Simulation summary

When Li4BeF6 (Cc) is calculated with r2SCAN, the total spin moment is 0.00 μB/formula unit.
We ran r2SCAN on TlYS2 (P-3m1) and found that its total spin moment is 0.00 μB/formula unit.
We ran rev-vdW-DF2 on InGeTe3 (R-3) and found that its net magnetic moment is 0.00 μB per formula unit.
When GeAs4Te7 (P-3m1) is calculated with r2SCAN+D4, the net magnetic moment is 0.00 μB per formula unit.
We ran AM05 on Co6GeSi5 (Pmm2) (remark: another spin order may be lower) and found that its total magnetic moment per formula unit is 1.52 μ_B.
When B2 CoFe (Pm-3m) is calculated with PW91, the total spin moment is 4.41 μB/formula unit.
When MnFe2Co3 (P4/mmm) is calculated with r2SCAN, the net magnetic moment is 14.01 μB per formula unit.
We ran r2SCAN+U+rVV10 on C2H6KO10P2V2 (P-1) and found that its total magnetic moment is 1.00 μB/formula unit.
We ran r2SCAN on TiFeIrZn (F-43m) (remark: doubtful; another spin order may be lower) and found that its total magnetic moment per formula unit is 1.66 μ_B.
We ran r2SCAN+U on MgFeTi4O10 (Amm2) and found that its magnetic moment is 0.00 μB per formula unit.
When LaFeSiH (Pnma) is calculated with r2SCAN, the net moment per formula unit is 0.00 μB.
We ran r2SCAN on Cu3InO6 (P2/m) and found that its magnetic moment is 0.00 μB/formula unit.
When ZrIrSi (Pnma) is calculated with r2SCAN, the net magnetic moment is 0.00 μB/formula unit.
When MoF3 (molybdenum(III) fluoride) (R-3c) is calculated with PBE0 (remark: not the ground state), the magnetic moment per formula unit is 3.0 μB.
We ran r2SCAN+rVV10 on Co2Sb3As3 (R-3) and found that its net moment per formula unit is 0.00 μB.
When ZrFe3Zn9 (C2/m) is calculated with r2SCAN, the total magnetic moment per formula unit is 2.48 μB.